{"compound": "monoclinic AuAl31Bi16Sb16", "space_group": "C2", "method": "r2SCAN+rVV10", "unit cell volume (Z = 2) [Å³]": 3903}
{"compound": "B1 AlN", "method": "DFT-PBE", "unit cell volume [Å³]": 67.38, "number of formula units Z": 4}
{"compound": "Ag2CdSiSeS3", "space_group": "Cm", "method": "DFT-r2SCAN", "volume of the unit cell [Å³]": 368.6, "number of atoms in the cell": 16}
{"compound": "orthorhombic ZrHf7Si8", "space_group": "Pmmm", "method": "PET-OMAD-S (machine-learned potential)", "cell volume [Å³]": 275.9, "number of formula units Z": 1}
{"compound": "cubic NaLaZr2O6", "space_group": "Fm-3m", "method": "DFT (LDA)", "cell volume V (Z = 4) [Å³]": 534.0}
{"compound": "tetragonal Ti4Fe", "space_group": "I4/m", "method": "SOGGA", "volume of the conventional unit cell [Å³]": 147.4, "number of atoms in the cell": 10}
{"compound": "orthorhombic MoGe2", "space_group": "Pnma", "method": "DFT-r2SCAN", "cell volume V [Å³]": 188.8, "number of atoms in the cell": 12, "volume per atom [Å³]": 15.73}
{"compound": "WC-type ZrTe", "method": "DFT-r2SCAN", "volume of the conventional unit cell [Å³]": 48.53, "number of atoms in the cell": 2}
{"compound": "tetragonal Y3RhZn2", "space_group": "P4/mmm", "method": "DFT-PBEsol", "volume of the conventional unit cell [Å³]": 125.9, "number of formula units Z": 1}
{"compound": "HfNi2", "space_group": "I4/mmm", "method": "PET-OMat-S (machine-learned potential)", "conventional cell volume [Å³]": 84.58, "number of atoms in the cell": 6}
{"compound": "Cu3PtCd8", "space_group": "Pm-3m", "method": "HISS", "unit cell volume [Å³]": 251.2, "number of formula units Z": 1, "volume per atom [Å³]": 20.93}
{"compound": "beta-FeB", "method": "DFT-PBE", "cell volume V (8 atoms) [Å³]": 64.25}
{"compound": "trigonal Cs2UCl6", "space_group": "P-3m1", "method": "r2SCAN+rVV10", "cell volume [Å³]": 286.1, "number of formula units Z": 1}
{"compound": "rhombohedral V5C2N3", "space_group": "R-3m", "method": "DFT-PBE", "conventional cell volume (hexagonal axes) [Å³]": 265.4, "number of atoms in the cell": 30}
{"compound": "tetragonal NiAg6", "space_group": "I4/mmm", "method": "GFN1-xTB (tight binding)", "volume of the conventional unit cell (14 atoms) [Å³]": 249.7, "volume per atom [Å³]": 17.83}
{"compound": "triclinic C18H12F4", "space_group": "P-1", "method": "r2SCAN+D3(BJ)", "volume of the conventional unit cell [Å³]": 335.6, "number of formula units Z": 1}
{"compound": "trigonal In2Ga2NSb3", "space_group": "P3m1", "method": "PET-MAD-S 1.6 (machine-learned potential)", "cell volume (Z = 1) [Å³]": 218.4, "volume per atom [Å³]": 27.30}
{"compound": "tetragonal Nb2MoRu4Rh", "space_group": "P4/mmm", "method": "DFT-r2SCAN", "volume of the unit cell [Å³]": 118.5, "number of atoms in the cell": 8}
{"compound": "rhombohedral Sc3MoO6", "space_group": "R-3", "method": "DFT-r2SCAN", "cell volume V (hexagonal axes) [Å³]": 718.8, "number of formula units Z": 6}
{"compound": "orthorhombic K2PdClBr3", "space_group": "Amm2", "method": "SCAN+rVV10", "volume of the unit cell [Å³]": 437.0, "number of formula units Z": 2}
{"compound": "MnS", "space_group": "Cmc21", "method": "DFT-PBE", "cell volume V (8 atoms) [Å³]": 165.6}
{"compound": "triclinic UO2(SO4)", "space_group": "P-1", "method": "r2SCAN+rVV10", "conventional cell volume (16 atoms) [Å³]": 228.3, "volume per atom [Å³]": 14.27}
{"compound": "tetragonal GdBi2O4I", "space_group": "P4/mmm", "method": "PET-OMat-S (machine-learned potential)", "unit cell volume (Z = 1) [Å³]": 154.0}
{"compound": "Na2BiSbSe4", "space_group": "C2", "method": "DFT-r2SCAN", "cell volume V [Å³]": 436.8, "number of atoms in the cell": 16}
{"compound": "FeNiAu2", "space_group": "P4mm", "method": "DFT-PBEsol", "cell volume V (4 atoms) [Å³]": 56.11}
{"compound": "monoclinic Cu3Zn3In", "space_group": "P21/m", "method": "DFT-r2SCAN", "conventional cell volume [Å³]": 1013, "number of formula units Z": 10, "volume per atom [Å³]": 14.47}
{"compound": "monoclinic Ba4PtSn11O16", "space_group": "Pm", "method": "DFT-r2SCAN", "unit cell volume [Å³]": 630.1, "number of atoms in the cell": 32}
{"compound": "orthorhombic H5PCl2", "space_group": "Imm2", "method": "r2SCAN+D3(BJ)", "conventional cell volume [Å³]": 289.4, "number of atoms in the cell": 16, "volume per atom [Å³]": 18.08}
{"compound": "rhombohedral La2PdI2", "space_group": "R-3m", "method": "r2SCAN+rVV10", "volume of the conventional unit cell (hexagonal axes) [Å³]": 531.3, "number of atoms in the cell": 15, "volume per atom [Å³]": 35.42}
{"compound": "MnCo2In3", "space_group": "Cmmm", "method": "r2SCAN+rVV10", "unit cell volume [Å³]": 217.8, "number of atoms in the cell": 12}
{"compound": "CaAl2HfO6", "space_group": "P4/mmm", "method": "LAK", "unit cell volume (Z = 1) [Å³]": 97.73, "volume per atom [Å³]": 9.773}
{"compound": "monoclinic IrTe2", "space_group": "P2/m", "method": "vdW-DF-cx", "unit-cell volume [Å³]": 286.9, "number of atoms in the cell": 12}